Computed values

Sr₂SnTiO₆ (Pmm2) | DFT (r2SCAN) | cell volume: 127.2 Å³ | number of atoms in the cell: 10
thallium(I) iodide (P6₃/mmc) | r²SCAN+rVV10 | cell volume (4 atoms): 210.1 Å³
ScAuGe (P6₃mc) | PET-OMAD-S (machine-learned potential) | cell volume: 108.9 Å³ | number of atoms in the cell: 6
Ba2CePaN4 (P2/m) | DFT (r2SCAN) | cell volume: 147.5 Å³ | number of atoms in the cell: 8
nickel chromite (R3̄m) | r²SCAN+U | cell volume (hexagonal axes): 433.9 Å³ | number of formula units Z: 6
In₃Al₃GaSbAs₆ (Cm) | DFT (PBEsol) | cell volume (Z = 2): 719.5 Å³
rhombohedral Al4C3 (R-3m) | DFT-LDA | cell volume (hexagonal axes): 235.3 Å³ | number of formula units Z: 3
KLiTe (P6̄m2) | DFT (PBEsol) | cell volume (3 atoms): 93.03 Å³
delafossite cuprous chromite | r²SCAN+U | cell volume (hexagonal axes): 131.2 Å³ | number of atoms in the cell: 12
Ca₄SnPbTe₆ (C2/m) | hybrid DFT (HSE06) | cell volume (Z = 2): 791.9 Å³
Ga₆AlPSb₆ (Imm2) | DFT (PBEsol) | cell volume: 761.7 Å³ | number of formula units Z: 2
zinc metasilicate ilmenite | MS1 | cell volume (hexagonal axes, Z = 6): 273.8 Å³ | volume per atom: 9.128 Å³
CdFCl (R3̄m) | HSE06+D3(BJ) | cell volume (hexagonal axes, Z = 6): 335.1 Å³
B7P2N3Sb2 (R3m) | DFT (r2SCAN) | cell volume (hexagonal axes, 42 atoms): 459.6 Å³ | volume per atom: 10.94 Å³
GaBP₂ (P4̄m2) | DFT (PBE) | cell volume: 64.61 Å³ | number of atoms in the cell: 4 | volume per atom: 16.15 Å³
Al₂NP (P3m1) | DFT (r2SCAN) | cell volume (12 atoms): 179.4 Å³
CaNi₂Pd₂Ga₆ (Amm2) | PET-OMat-S (machine-learned potential) | cell volume (22 atoms): 359.4 Å³
gamma-silver sulfide iodide | PET-OMAD-S+D3(BJ) (machine-learned potential) | cell volume (hexagonal axes): 316.2 Å³ | number of formula units Z: 3
Ru2Co2Cu2AlGa (P4mm) | PET-OMat-S (machine-learned potential) | cell volume: 100.1 Å³ | number of formula units Z: 1
Y₅N₄ (R3̄m) | vdW-DF3-opt2 | cell volume (hexagonal axes, 27 atoms): 446.2 Å³
Cs₂CdGeS₄ (I4̄) | SCAN | cell volume (Z = 2): 489.2 Å³ | volume per atom: 30.58 Å³
β-pyrochlore RbOs₂O₆ | r²SCAN+D4 | cell volume (Z = 8): 1029 Å³ | volume per atom: 14.29 Å³
FrGa₃Cl₈ (C2/m) | r²SCAN+rVV10 | cell volume: 753.1 Å³ | number of formula units Z: 2 | volume per atom: 31.38 Å³
rock-salt SnSe (Fm-3m) | mBEEF | cell volume: 216.3 Å³ | number of atoms in the cell: 8 | volume per atom: 27.03 Å³